DFT results

SrYCuTe₃ (space group Pnma, orthorhombic) by r2SCAN + spin-orbit coupling => hole-band spin splitting 0.00 meV, valence-band spin-splitting constant 0.00 eV Å, spin splitting Δ_CB 0.00 meV, spin-splitting coefficient α for conduction electrons 0.00 eV Å